formula	symmetry	functional	ΔH_f [eV atom⁻¹]	measured
monoclinic Cs2KNa3H4F2	C2	PBEsol	-1.00	-
tugarinovite (MoO2)	-	r2SCAN	-2.11	formation enthalpy -588.9 kJ/mol (298 K)
monoclinic Sc6In3P2N	C2/m	r2SCAN	-1.13	-
tetragonal Cs2KErF6	I4/m	r2SCAN	-3.63	-